{"compound": "NaSrTiF6", "space_group": "P212121", "method": "r2SCAN+U", "energy of formation [eV/atom]": -3.74}
{"compound": "LaSe2F", "space_group": "Imma", "method": "r2SCAN", "energy of formation [eV/atom]": -2.43}
{"compound": "indium gallium nitride In2Ga3N5", "space_group": "Imm2", "method": "r2SCAN", "energy of formation [eV/atom]": -0.38}
{"compound": "SrPbTeO6", "space_group": "P312", "method": "r2SCAN+rVV10", "energy of formation [eV/atom]": -1.70}
{"compound": "SrNi intermetallic", "space_group": "P6_3/mmc", "method": "r2SCAN", "energy of formation [eV/atom]": 0.08}
{"compound": "HfTi3C2N2", "space_group": "Pmmm", "method": "HSE06", "remark": "doubtful: it includes the strain energy of another functional's geometry", "energy of formation [eV/atom]": -1.43}
{"compound": "hafnium niobium germanide Hf2NbGe2", "space_group": "P4/mbm", "method": "r2SCAN", "energy of formation [eV/atom]": -0.76}
{"compound": "LaPdBi intermetallic", "space_group": "F-43m", "method": "revTPSS", "energy of formation [eV/atom]": -0.95}
{"compound": "europium plutonium hydride EuPu2H8", "space_group": "Immm", "method": "r2SCAN", "energy of formation [eV/atom]": -0.61}
{"compound": "cadmium aluminum oxide CdAl2O4", "space_group": "R3m", "method": "HSE06", "energy of formation [eV/atom]": -2.49, "experiment": "CdAl2O4 (phase not stated): formation enthalpy = -458.8 kcal/mol (298 K)"}
{"compound": "Pt2Br5ClI2", "space_group": "Cm", "method": "PET-OMAD-S+D3(BJ) (machine-learned potential)", "energy of formation [eV/atom]": -0.53}
{"compound": "BaEuCu2Se2F2", "space_group": "P4mm", "method": "PBEsol", "energy of formation [eV/atom]": -2.03}
{"compound": "C19H18N2O", "space_group": "P-1", "method": "r2SCAN+rVV10", "energy of formation [eV/atom]": -0.06}
{"compound": "copper titanium germanide CuTiGe", "space_group": "I4/mmm", "method": "r2SCAN", "energy of formation [eV/atom]": -0.49}
{"compound": "InPTe4", "space_group": "P-42c", "method": "r2SCAN+rVV10", "energy of formation [eV/atom]": -0.05}
{"compound": "Zn2GeTe4", "space_group": "I-4", "method": "HSE06", "energy of formation [eV/atom]": -0.36}
{"compound": "barium copper aluminum fluoride Ba3Cu2Al2F16", "space_group": "P2_1", "method": "r2SCAN", "energy of formation [eV/atom]": -3.51}
{"compound": "Zn3Hg5Se4Te4", "space_group": "Cm", "system": "Cm order with 58% unlike pairs", "method": "r2SCAN", "energy of formation [eV/atom]": -0.36}
{"compound": "AlInGaBAs4", "space_group": "Pm", "method": "rev-vdW-DF2", "remark": "doubtful: it includes the strain energy of another functional's geometry", "energy of formation [eV/atom]": -0.11}
{"compound": "manganese tin niobium oxide MnSn2NbO8", "space_group": "Cmmm", "method": "r2SCAN+U", "energy of formation [eV/atom]": -2.24}
{"compound": "Au4GeBi", "space_group": "F-43m", "method": "r2SCAN", "energy of formation [eV/atom]": 0.17}
{"compound": "barium niobium tin oxide Ba3NbSn2O9", "space_group": "P-3m1", "method": "PBEsol", "energy of formation [eV/atom]": -2.49}
{"compound": "SrSb2", "space_group": "Cmm2", "method": "r2SCAN+rVV10", "energy of formation [eV/atom]": -0.80}
{"compound": "palladium gallium germanide Pd8Ga2Ge", "space_group": "C2/m", "method": "r2SCAN", "energy of formation [eV/atom]": -0.49}